Simulation summary

crystal  symmetry  theory  mean atomic volume [Å³ per atom]
CrP4 (chromium tetraphosphide)  C2/c  r²SCANh  16.0